r²SCAN+rVV10 gives Cs3La2CeSe6 (C2/m) a spacing between the uppermost valence band and the next one of like spin of 1.55 eV and a ΔE to VB top of opposite spin of 1.52 eV. r2SCAN meta-GGA predicts that V12CrGa3 (Pmmm) has a g(EF) of 0.80 per eV per atom. r²SCAN+U+rVV10 gives CsTlMnCl4 (P4/nmm) a maximum local magnetic moment of 4.44 Bohr magnetons, a magnetisation μ0M of 0.00 T and an energy advantage of parallel spin alignment over the best alternative arrangement of -32 meV per magnetic atom. r²SCAN+rVV10 predicts that Cd2MnTe3 (P3m1) has a maximum local magnetic moment of 4.38 Bohr magnetons, a magnetisation μ0M of 0.00 T and an energy advantage of parallel spin alignment over the best alternative arrangement of -45 meV per magnetic atom. r2SCAN meta-GGA predicts that Ag2Ta2O7 (Fd-3m) has a Vzz(Ag) of 9.83 ×10²¹ V/m², a silver electric field gradient (EFG) asymmetry parameter of 0.00, a Vzz(Ta) of 6.79 ×10²¹ V/m², a tantalum electric field gradient (EFG) asymmetry parameter of 0.00, a Ta quadrupolar coupling magnitude of 520 MHz and a highest Ta NQR frequency of 111 MHz. r²SCAN+rVV10 predicts that SbNS2F6 (C2/m) has a V/N of 16.0 Å3/atom. r²SCAN+rVV10 gives C5H11Cl3GaN (P-1) a compression modulus of 10 GPa. r2SCAN meta-GGA predicts that the 119Sn Mössbauer effect in HfSn(BO3)2 (R-3) has a δ(Sn) relative to CaSnO3 or SnO2 of 4.57 mm/s, a ΔEQ(Sn) of 0.21 mm/s, a Vzz(Sn) of -2.49 ×10²¹ V/m² and a tin electric field gradient (EFG) asymmetry parameter of 0.00. BEEF-vdW predicts that NbS2 (P6_3mc) has a computed band gap Eg of 0.00 eV. Experimentally, NbS2 (2H, P63/mmc) has a band gap of 0 eV (a metal, no gap). rev-vdW-DF2 predicts that Cs2KSbF6 (I4/m) has a V/N of 21.4 Å3/atom. r²SCAN+SOC predicts that 3R-Ta2CS2 (R-3m) (remark: The undoped crystal's own electrons and holes change the coefficient by 10 μV/K or more up to 10²¹ per cm³ at 300 K, up to 10²¹ at 600 K and up to 10²¹ at 900 K, and the second set's often at heavier doping and lower temperature too. Those values, of which some even have their sign reversed, hang on the overlap, and on giving electrons and holes the same relaxation time. r2SCAN can close a real gap) has an intrinsic charge-carrier density (ni, 300 K) of 2e+21 cm⁻³, an intrinsic charge-carrier density (ni, 600 K) of 2e+21 cm⁻³ and an intrinsic charge-carrier density (ni, 900 K) of 2.1e+21 cm⁻³. r2SCAN meta-GGA gives the (11-20) surface of YPd2ZnGa2 (P-3m1) (6.4 Å film) (remark: doubtful) an average DOS within approximately ±0.2 eV of the Fermi level of 0.515 states/eV per atom. r2SCAN meta-GGA gives Fe2MnGa (I4/mmm) a computed band gap Eg of 0.00 eV. r²SCAN shifted to the HSE06 gap predicts that MnCm6Si2S14 (P3) has a refractive index n (λ → ∞) of 2.58, an electronic part of the relative permittivity (εel) of 6.65, a n at 589 nm of 2.74, a long-wavelength Δn of 0.016, a birefringence Δn at 589 nm of 0.024 and an optical absorption edge at 1 μm⁻¹ (direct transitions only) of 2.65 eV. r²SCAN+rVV10 predicts that YInTeS (R3m) has a hull distance of 113 meV per atom, a cohesive energy of 4.50 eV per atom, a D_calc of 5.07 g/cm^3 and a formation energy with SOC of -1.352 eV per atom. r²SCAN with HSE06 band edges predicts that a vanadium-for-Al substitution in Al2GeSe (I-42d) has a charge-state transition level (+/0) referenced to the VBM of 0.19 eV, a charge-state transition level (+/0) under the CBM of 1.62 eV, a charge-state transition level (0/−) referenced to the VBM of 1.56 eV and a charge-state transition level (0/−) under the CBM of 0.25 eV.